Cs2MoCl4 (P4/mmm) was studied in HSE06, where its unit cell volume equals 540.3 Å³, its number of atoms in the cell equals 14 and its volume per atom equals 38.59 Å³. Within r²SCAN, In2WO6 (Pbcn) is found to have a volume of the conventional unit cell (Z = 4) of 436.3 Å³. Within BLYP, CuPdTi<sub>4</sub> (P4/mmm) is found to have a unit cell volume of 98.78 Å³ and a number of formula units Z of 1. Within LDA, AlGa<sub>2</sub>P<sub>3</sub> (P3m1) is found to have a unit cell volume of 118.9 Å³ and a number of formula units Z of 1. Within r²SCAN, Ga<sub>3</sub>PdSc<sub>4</sub> (P4/mmm) is found to have a volume of the conventional unit cell (Z = 1) of 147.7 Å³. Within r²SCAN, B<sub>3</sub>Cr<sub>3</sub>Ir (Cmcm) is found to have a unit cell volume (28 atoms) of 276.1 Å³ and a volume per atom of 9.860 Å³. Within r2SCAN+D4, CdSb (Pbca) is found to have a unit cell volume of 463.5 Å³ and a number of atoms in the cell of 16. Within PBE+D3, beta-O<sub>3</sub>U (P2<sub>1</sub>) is found to have a unit cell volume (40 atoms) of 619.6 Å³. Fe<sub>2</sub>Si (P-3m1) was studied in AM05, where its unit cell volume (Z = 2) equals 62.41 Å³. Within PBEsol, Nb<sub>2</sub>Ni (C2/m) is found to have a cell volume of 90.36 Å³ and a number of formula units Z of 2. Al<sub>2</sub>O<sub>3</sub> (C2/c) was studied in PBEsol, where its volume of the conventional unit cell equals 233.7 Å³ and its number of atoms in the cell equals 20. AlGaInSc (Pmmm) was studied in r²SCAN, where its unit cell volume (Z = 1) equals 75.26 Å³.